| formula | symmetry | case | theory | remark | result |
|---|---|---|---|---|---|
| CdZn$_{3}$Se$_{3}$Te | Pmm2, no. 25 | uniaxial ε_[010] = +2.4%, ε$_{⊥}$ = 0 | Stillinger-Weber (force field) | - | lowest Γ-point phonon frequency excluding acoustic modes (imaginary reported as negative) 63.27 cm^-1 |
| TmCuO$_{2}$ | P2/c, no. 13 | - | DFT-r2SCAN | 4f levels left out | theoretical band-gap energy 1.83 eV |
| AlRuAs | P4/nmm | on the lattice of MgRuAs | DFT-PBEsol | - | ρλ figure of merit for c-axis transport 26.01 10⁻¹⁶ Ω m² |
| PdPtGe | P-62m, no. 189 | - | DFT-r2SCAN | - | volume per atom 15.3 A^3/atom |
| Na$_{2}$SnGe$_{2}$O$_{6}$(OH)$_{2}$ | P-1, no. 2 | holes | HSE06+SOC | The holes are so heavy that they may hop rather than move in bands, which the calculation assumes | Seebeck coefficient at 600 K and a carrier concentration of 1e+18 cm⁻³ 784 μV/K; Seebeck coefficient at 600 K and a carrier concentration of 1e+19 cm⁻³ 586 μV/K; Seebeck coefficient at 600 K and a carrier concentration of 1e+20 cm⁻³ 387 μV/K; Seebeck coefficient at 600 K and a carrier concentration of 1e+21 cm⁻³ 187 μV/K |
| sphalerite ZnSe | - | In–vacancy complex (InZn–VZn) | DFT-r2SCAN | - | transition level ε(0/1-) measured from the VBM 0.20 eV |
| Sc2Au3P4 | C2/m | - | r2SCAN+rVV10 | - | E$_{form}$ -0.64 eV/atom |
| PdPt5 | P4/mmm | - | DFT-r2SCAN | - | N(E$_{F}$) 1.69 per eV per atom |